{"formula": "Ag2ZnSiS2Se2", "sg": "Fmm2", "xc": "HSE06", "unit cell volume [Å³]": 726.8, "number of formula units Z": 4, "volume per atom [Å³]": 22.71}
{"formula": "Ce2SiGe", "sg": "Pmn21", "xc": "LDA", "unit cell volume [Å³]": 179.0, "number of formula units Z": 2, "volume per atom [Å³]": 22.38}